Simulation summary

We ran r²SCAN on Ga3Ti4Zr2N3 [C2/c, monoclinic] and found that its energy above the convex hull is 15 meV/atom, its cohesive energy per atom is 5.74 eV/atom, its electronic DOS g(EF) is 0.37 per eV per atom, its Sommerfeld constant without mass enhancement is 10.3 mJ/(mol K²) and its crystallographic density Dx is 6.34 g/cm3.

When Zn4Au4Mg3 [Immm, orthorhombic] is calculated with r²SCAN, the energy above the convex hull is 62 meV/atom, the cohesive energy per atom is 2.59 eV/atom, the electronic DOS g(EF) is 0.32 per eV per atom, the Sommerfeld constant without mass enhancement is 8.2 mJ/(mol K²), the crystallographic density Dx is 9.60 g/cm3 and the formation energy E_f calculated with spin–orbit coupling (SOC) is -0.353 eV/atom.

When MgYSi3 [Cmcm, orthorhombic] is calculated with r²SCAN, the energy above the convex hull is 122 meV/atom, the cohesive energy per atom is 4.29 eV/atom, the electronic DOS g(EF) is 0.41 per eV per atom, the Sommerfeld constant without mass enhancement is 4.80 mJ/(mol K²) and the crystallographic density Dx is 3.44 g/cm3.

We ran r²SCAN on Hf3Zn3C [Fd-3m] and found that its energy above the convex hull is 0.0 meV/atom, its cohesive energy per atom is 4.99 eV/atom, its electronic DOS g(EF) is 0.58 per eV per atom, its Sommerfeld constant without mass enhancement is 9.52 mJ/(mol K²), its crystallographic density Dx is 11.33 g/cm3 and its formation energy E_f calculated with spin–orbit coupling (SOC) is -0.544 eV/atom.

We ran r²SCAN on CoZr3As2 [Pnma, orthorhombic] and found that its energy above the convex hull is 38 meV/atom, its cohesive energy per atom is 5.56 eV/atom, its electronic DOS g(EF) is 0.53 per eV per atom, its Sommerfeld constant without mass enhancement is 7.50 mJ/(mol K²) and its crystallographic density Dx is 7.43 g/cm3.

When GaIr4Ca2Si3 [P-4m2, tetragonal] is calculated with r²SCAN, the energy above the convex hull is 35 meV/atom, the cohesive energy per atom is 5.88 eV/atom, the electronic DOS g(EF) is 0.37 per eV per atom, the Sommerfeld constant without mass enhancement is 8.8 mJ/(mol K²), the crystallographic density Dx is 9.81 g/cm3 and the formation energy E_f calculated with spin–orbit coupling (SOC) is -0.906 eV/atom.

We ran r²SCAN on MoW [Imma, orthorhombic] and found that its energy above the convex hull is 0.0 meV/atom, its cohesive energy per atom is 6.80 eV/atom, its electronic DOS g(EF) is 0.45 per eV per atom, its Sommerfeld constant without mass enhancement is 2.10 mJ/(mol K²), its crystallographic density Dx is 14.73 g/cm3 and its formation energy E_f calculated with spin–orbit coupling (SOC) is 0.005 eV/atom.

When La3YMn4Si4 [P4mm] is calculated with r²SCAN, the energy above the convex hull is 10 meV/atom, the cohesive energy per atom is 4.57 eV/atom, the electronic DOS g(EF) is 0.27 per eV per atom, the Sommerfeld constant without mass enhancement is 7.7 mJ/(mol K²) and the crystallographic density Dx is 5.39 g/cm3.

When Ag3AuIn8 [Pm-3m] is calculated with r²SCAN, the energy above the convex hull is 2 meV/atom, the cohesive energy per atom is 2.73 eV/atom, the electronic DOS g(EF) is 0.32 per eV per atom, the Sommerfeld constant without mass enhancement is 9.1 mJ/(mol K²), the crystallographic density Dx is 8.28 g/cm3 and the formation energy E_f calculated with spin–orbit coupling (SOC) is -0.132 eV/atom.

We ran r²SCAN on CrCeB4 [Pbam, orthorhombic] and found that its energy above the convex hull is 0.0 meV/atom, its cohesive energy per atom is 5.96 eV/atom, its electronic DOS g(EF) is 0.62 per eV per atom, its Sommerfeld constant without mass enhancement is 8.82 mJ/(mol K²) and its crystallographic density Dx is 6.35 g/cm3.

When PdRhLaSi2 [I-4m2, tetragonal] is calculated with r²SCAN, the energy above the convex hull is 52 meV/atom, the cohesive energy per atom is 5.55 eV/atom, the electronic DOS g(EF) is 0.72 per eV per atom, the Sommerfeld constant without mass enhancement is 8.50 mJ/(mol K²) and the crystallographic density Dx is 7.53 g/cm3.

We ran r²SCAN on Sn3Rh2Ba3 [Cmcm, orthorhombic] and found that its energy above the convex hull is 78 meV/atom, its cohesive energy per atom is 3.99 eV/atom, its electronic DOS g(EF) is 0.67 per eV per atom, its Sommerfeld constant without mass enhancement is 12.64 mJ/(mol K²), its crystallographic density Dx is 6.69 g/cm3 and its formation energy E_f calculated with spin–orbit coupling (SOC) is -0.640 eV/atom.